DFT results

[SevenNet-l3i5 (machine-learned potential)] InGa₂Al₅N₈ (Pmm2, no. 25), neutral point defect V_N (site 2 of 6), 32-atom cell, from the pure elements: E_f = 3.3 eV
[r2SCAN] K2CaI4 (I4/mmm): formation enthalpy = -1.8 eV/atom
[r2SCAN] Hf₂N₂Se (P6₃/mmc, no. 194), at 300 K: median group speed of heat-carrying modes in the direction of poorest heat conduction = 1.8 km/s, median lifetime of heat-carrying phonons along the direction of lowest thermal conductivity = 20 ps
[r2SCAN] CaGaSi (P63/mmc): mean Bader atomic volume of calcium = 14.5 Å3, mean Bader atomic volume of gallium = 22.6 Å3, mean Bader atomic volume of silicon = 27.4 Å3
[HSE06] NiAg₇ (Fm-3m, no. 225) (remark: doubtful: a missing or small moment may come from starting with too little spin, or none): electronic density of states near the Fermi level (within about 0.2 eV) = 0.241 states/eV per atom
[r2SCAN] FePdPt₂Ni₄ (P-4m2, no. 115), at 12 GPa: net spin moment = 0.9 μB/atom
[r2SCAN] Nb₂Cr₄Al₃C₃ (C2/c, no. 15): Nb 4d orbital occupancy per atom = 4.1, occupied Nb 4d band center relative to the Fermi level = -3.21 eV, Cr 3d orbital occupancy per atom = 5.1, occupied Cr 3d band center relative to the Fermi level = -2.65 eV, Al 3p orbital occupancy per atom = 2.3, occupied Al 3p band center relative to the Fermi level = -3.79 eV
[PBEsol] Fe₂CoIr₆ (P-31m, no. 162), +1.5% biaxial strain in the (0001) plane: softest optical mode frequency at q = 0 (negative if unstable) = 88.98 1/cm